Computed values

Compound & Symmetry & Method & Remark & Result \\
\hline
Sr2MnCrCmO7 & I4mm & r²SCAN+U & - & volume of the conventional unit cell 294.0 Å³; number of atoms in the cell 24 \\
Mg2CoH6 & P42/mnm & DFT (r2SCAN) & - & cell volume (18 atoms) 151.4 Å³ \\
Cs2HgSe2 & Pbam & r²SCAN+rVV10 & - & conventional cell volume 399.6 Å³; number of atoms in the cell 10 \\
CuAgBrI & R3m & PBE+D3(BJ) & - & cell volume V (hexagonal axes) 349.2 Å³; number of atoms in the cell 12 \\
Si2CGe & R3m & DFT-PBEsol & - & cell volume V (hexagonal axes, Z = 3) 177.0 Å³ \\
β-Fe2O(PO4) & I41/amd & r²SCAN+U & - & unit cell volume (Z = 4) 361.6 Å³ \\
LiBiSCl2 & Cmcm & r²SCAN+D3(BJ) & - & unit cell volume (20 atoms) 431.3 Å³; volume per atom 21.57 Å³ \\
GdIn3 & Pm-3m & DFT (LDA) & - & unit cell volume (Z = 1) 92.48 Å³ \\
Cu(IO3)2 & P2_1 & r²SCAN+U & - & unit-cell volume (Z = 2) 264.2 Å³ \\
Ca3In2Al & Cmmm & r²SCAN+rVV10 & - & conventional cell volume 324.4 Å³; number of formula units Z 2 \\
LuCuAl & P-62m & DFT (r2SCAN) & - & unit cell volume (9 atoms) 160.8 Å³ \\
Ce2HfO6 & P-3m1 & DFT-PBEsol & - & volume of the conventional unit cell 110.1 Å³; number of atoms in the cell 9; volume per atom 12.24 Å³ \\
W4Pd & Fmmm & DFT-PBEsol & - & volume of the conventional unit cell 308.9 Å³; number of formula units Z 4 \\
tetragonal PbTiO3 & - & DFT-PBEsol & doubtful: it relaxed to a cell whose proportions differ from the given one's by over 8% & unit cell volume 63.58 Å³; number of formula units Z 1; volume per atom 12.72 Å³ \\
BaSr3Te4 & Pm-3m & vdW-DF-cx & - & cell volume (8 atoms) 304.2 Å³; volume per atom 38.02 Å³ \\
PbCd2Te3 & P3m1 & PET-OMAD-S (machine-learned potential) & - & conventional cell volume 453.8 Å³; number of formula units Z 2 \\
B1 BaS & - & DFT (r2SCAN) & - & volume of the conventional unit cell (8 atoms) 267.3 Å³ \\
MgSn2Bi2 & Cmc21 & vdW-DF3-opt2 & - & unit cell volume 587.9 Å³; number of formula units Z 4 \\
Pb2HfNbO6 & Pmm2 & DFT-PBEsol & - & unit-cell volume (10 atoms) 137.2 Å³ \\
LaY4As5 & R-3m & DFT (LDA) & - & conventional cell volume (hexagonal axes, Z = 3) 720.5 Å³ \\
Ba2Ge3Si & Pnma & r²SCAN+rVV10 & - & cell volume V (24 atoms) 713.5 Å³ \\
Ba4HgPb2 & R-3m & SevenNet-l3i5 (machine-learned potential) & - & volume of the conventional unit cell (hexagonal axes) 936.1 Å³; number of formula units Z 3 \\
InGaAlAs3 & Cm & DFT (r2SCAN) & - & volume of the unit cell (Z = 2) 294.6 Å³ \\
Cr2SnO5 & Pnna & r²SCAN+U+rVV10 & - & volume of the conventional unit cell (32 atoms) 338.6 Å³; volume per atom 10.58 Å³ \\
Bi3SbNb4O16 & P1 & DFT (r2SCAN) & - & unit-cell volume (Z = 1) 331.4 Å³ \\
Ge3SnSi2N8 & Pm & DFT-PBE & - & volume of the conventional unit cell 176.8 Å³; number of formula units Z 1; volume per atom 12.63 Å³ \\
Sc6Au2CO & Fm-3m & DFT (r2SCAN) & - & volume of the unit cell (40 atoms) 688.0 Å³; volume per atom 17.20 Å³ \\
CaIn2F8 & C2/m & DFT (r2SCAN) & - & cell volume V (Z = 2) 319.0 Å³ \\
TiTaCu & P4/nmm & r²SCAN+SOC & - & unit cell volume (Z = 2) 92.75 Å³ \\
Li2CuIn & Fm-3m & DFT-PBE & - & unit cell volume 249.8 Å³; number of atoms in the cell 16; volume per atom 15.61 Å³ \\
LiZrSe2 & P-3m1 & hybrid DFT (HSE06) & - & cell volume V 79.62 Å³; number of formula units Z 1 \\
La2IrAg & P4/mmm & r²SCAN+D3(BJ)+SOC & - & cell volume (Z = 1) 97.66 Å³ \\